HSE06 with spin–orbit coupling run on BCu2InS4 (space group I-4, no. 82), n-type carriers finished: highest power factor over relaxation time (with a coefficient of at least 100 microvolt per K, 300 K) = 2.0 ×10¹⁰ W/(m K² s), highest power factor over relaxation time (with a coefficient of at least 100 microvolt per K, 600 K) = 5.3 ×10¹⁰ W/(m K² s), highest power factor over relaxation time (with a coefficient of at least 100 microvolt per K, 900 K) = 14 ×10¹⁰ W/(m K² s)
HSE06 with spin–orbit coupling run on As2BaMg (space group Fmm2, no. 42), n-type carriers finished: highest power factor over relaxation time (300 K) = 15 ×10¹⁰ W/(m K² s), highest power factor over relaxation time (600 K) = 25 ×10¹⁰ W/(m K² s), highest power factor over relaxation time (900 K) = 45 ×10¹⁰ W/(m K² s)
HSE06 with spin–orbit coupling run on HfMg3N6Ti2 (space group C2/m, no. 12), n-type carriers finished: highest power factor over relaxation time (300 K) = 12 ×10¹⁰ W/(m K² s), highest power factor over relaxation time (600 K) = 32 ×10¹⁰ W/(m K² s), highest power factor over relaxation time (900 K) = 55 ×10¹⁰ W/(m K² s)
r²SCAN with spin–orbit coupling run on defect chalcopyrite CdGa2Te4, p-type carriers finished: highest power factor over relaxation time (with a coefficient of at least 100 microvolt per K, 300 K) = 6.1 ×10¹⁰ W/(m K² s)
r²SCAN with spin–orbit coupling run on monoclinic CsHO4S, p-type carriers (remark: The holes are so heavy that they may hop rather than move in bands, which the calculation assumes) finished: highest power factor over relaxation time (300 K) = 3.1 ×10¹⁰ W/(m K² s), highest power factor over relaxation time (600 K) = 3.0 ×10¹⁰ W/(m K² s), highest power factor over relaxation time (900 K) = 2.4 ×10¹⁰ W/(m K² s)
HSE06 with spin–orbit coupling run on InSbTe2 (space group R3m, no. 160), p-type carriers finished: highest power factor over relaxation time (with a coefficient of at least 100 microvolt per K, 600 K) = 34 ×10¹⁰ W/(m K² s), highest power factor over relaxation time (with a coefficient of at least 100 microvolt per K, 900 K) = 61 ×10¹⁰ W/(m K² s)
r²SCAN with spin–orbit coupling run on Ag2SSnTe3Zn (space group Cm, no. 8), n-type carriers (remark: The undoped crystal's own electrons and holes change the coefficient by 10 μV/K or more up to 10¹⁸ per cm³ at 300 K, up to 10¹⁹ at 600 K and up to 10²⁰ at 900 K, and the second set's often at heavier doping and lower temperature too. Those values hang on the gap, and on giving electrons and holes the same relaxation time. r2SCAN usually makes a gap too narrow. HSE06 gives these bands a gap of 0.39 eV) finished: highest power factor over relaxation time (with a coefficient of at least 100 microvolt per K, 300 K) = 2.8 ×10¹⁰ W/(m K² s), highest power factor over relaxation time (with a coefficient of at least 100 microvolt per K, 600 K) = 12 ×10¹⁰ W/(m K² s)
HSE06 with spin–orbit coupling run on LaPdAs (space group P63/mmc), holes finished: highest power factor over relaxation time (600 K) = 5.9 ×10¹⁰ W/(m K² s), highest power factor over relaxation time (900 K) = 11 ×10¹⁰ W/(m K² s)
HSE06 with spin–orbit coupling run on Al3Cs2F12Na (space group R-3m, no. 166), p-type carriers (remark: The holes are so heavy that they may hop rather than move in bands, which the calculation assumes) finished: highest power factor over relaxation time (300 K) = 7.7 ×10¹⁰ W/(m K² s), highest power factor over relaxation time (600 K) = 7.7 ×10¹⁰ W/(m K² s), highest power factor over relaxation time (900 K) = 8.1 ×10¹⁰ W/(m K² s)
HSE06 with spin–orbit coupling run on MgSnP2 (space group I-42d), holes finished: highest power factor over relaxation time (with a coefficient of at least 100 microvolt per K, 300 K) = 15 ×10¹⁰ W/(m K² s)
HSE06 with spin–orbit coupling run on VSbO2F6 (space group P-1), holes (remark: The holes are so heavy that they may hop rather than move in bands, which the calculation assumes) finished: highest power factor over relaxation time (300 K) = 5.7 ×10¹⁰ W/(m K² s), highest power factor over relaxation time (600 K) = 3.8 ×10¹⁰ W/(m K² s), highest power factor over relaxation time (900 K) = 3.1 ×10¹⁰ W/(m K² s)
HSE06 with spin–orbit coupling run on Ca3Ga2O6 (space group I4/mmm, no. 139), n-type carriers finished: highest power factor over relaxation time (300 K) = 3.1 ×10¹⁰ W/(m K² s), highest power factor over relaxation time (600 K) = 9.0 ×10¹⁰ W/(m K² s), highest power factor over relaxation time (900 K) = 15 ×10¹⁰ W/(m K² s)
HSE06 with spin–orbit coupling run on Sb2Te3 (space group P-3m1, no. 164), n-type carriers finished: highest power factor over relaxation time (300 K) = 15 ×10¹⁰ W/(m K² s), highest power factor over relaxation time (600 K) = 52 ×10¹⁰ W/(m K² s)
HSE06 with spin–orbit coupling run on AsCa2O7V (space group Cm, no. 8), n-type carriers (remark: The electrons are so heavy that they may hop rather than move in bands, which the calculation assumes) finished: highest power factor over relaxation time (300 K) = 13 ×10¹⁰ W/(m K² s), highest power factor over relaxation time (600 K) = 13 ×10¹⁰ W/(m K² s), highest power factor over relaxation time (900 K) = 10 ×10¹⁰ W/(m K² s)
r²SCAN with spin–orbit coupling run on BrIn5S5 (space group Pmn2_1, no. 31), n-type carriers finished: highest power factor over relaxation time (300 K) = 10 ×10¹⁰ W/(m K² s), highest power factor over relaxation time (600 K) = 19 ×10¹⁰ W/(m K² s), highest power factor over relaxation time (900 K) = 26 ×10¹⁰ W/(m K² s)
HSE06 with spin–orbit coupling run on NbS2Br2 (space group P-1), holes finished: highest power factor over relaxation time (300 K) = 11 ×10¹⁰ W/(m K² s), highest power factor over relaxation time (600 K) = 15 ×10¹⁰ W/(m K² s), highest power factor over relaxation time (900 K) = 14 ×10¹⁰ W/(m K² s)
HSE06 with spin–orbit coupling run on LaO11Sr2Ta3 (space group Immm, no. 71), p-type carriers finished: highest power factor over relaxation time (300 K) = 9.3 ×10¹⁰ W/(m K² s), highest power factor over relaxation time (600 K) = 19 ×10¹⁰ W/(m K² s), highest power factor over relaxation time (900 K) = 29 ×10¹⁰ W/(m K² s)
r²SCAN with spin–orbit coupling run on Rb2Mg(H2P2O7)2·2H2O (space group P-1), holes (remark: The holes are so heavy that they may hop rather than move in bands, which the calculation assumes) finished: highest power factor over relaxation time (300 K) = 1.9 ×10¹⁰ W/(m K² s), highest power factor over relaxation time (600 K) = 1.8 ×10¹⁰ W/(m K² s), highest power factor over relaxation time (900 K) = 1.8 ×10¹⁰ W/(m K² s)
HSE06 with spin–orbit coupling run on ordered BaZr0.125Ti0.875O3 (space group I4mm, no. 107), n-type carriers finished: highest power factor over relaxation time (300 K) = 7.0 ×10¹⁰ W/(m K² s), highest power factor over relaxation time (600 K) = 14 ×10¹⁰ W/(m K² s), highest power factor over relaxation time (900 K) = 21 ×10¹⁰ W/(m K² s)
r²SCAN with spin–orbit coupling run on O3Pb2 (space group R-3, no. 148), p-type carriers finished: highest power factor over relaxation time (300 K) = 21 ×10¹⁰ W/(m K² s), highest power factor over relaxation time (600 K) = 36 ×10¹⁰ W/(m K² s), highest power factor over relaxation time (900 K) = 42 ×10¹⁰ W/(m K² s)
r²SCAN with spin–orbit coupling run on Cu2HgSnTe3S (space group Cm), holes (remark: The undoped crystal's own electrons and holes change the coefficient by 10 μV/K or more up to 10²⁰ per cm³ at 300 K, up to 10²⁰ at 600 K and up to 10²⁰ at 900 K, and the second set's often at heavier doping and lower temperature too. Those values, of which some even have their sign reversed, hang on the overlap, and on giving electrons and holes the same relaxation time. r2SCAN can close a real gap. HSE06 gives these bands a gap of 0.25 eV) finished: highest power factor over relaxation time (with a coefficient of at least 100 microvolt per K, 600 K) = 20 ×10¹⁰ W/(m K² s)
HSE06 with spin–orbit coupling run on Bi(SO3)F (space group P21/m), electrons finished: highest power factor over relaxation time (300 K) = 8.4 ×10¹⁰ W/(m K² s), highest power factor over relaxation time (600 K) = 24 ×10¹⁰ W/(m K² s), highest power factor over relaxation time (900 K) = 41 ×10¹⁰ W/(m K² s)
HSE06 with spin–orbit coupling run on Mg2O7Ta2 (space group P-1, no. 2), n-type carriers finished: highest power factor over relaxation time (with a coefficient of at least 100 microvolt per K, 300 K) = 12 ×10¹⁰ W/(m K² s)
HSE06 with spin–orbit coupling run on Ba4HfO6 (space group R-3c, no. 167), p-type carriers finished: highest power factor over relaxation time (300 K) = 4.8 ×10¹⁰ W/(m K² s), highest power factor over relaxation time (600 K) = 11 ×10¹⁰ W/(m K² s), highest power factor over relaxation time (900 K) = 13 ×10¹⁰ W/(m K² s)